[GGA-PBEsol] Ca1 Mg1 O2 in R-3m: volume of the unit cell (hexagonal axes, Z = 3) = 137.0 Å³, volume per atom = 11.42 Å³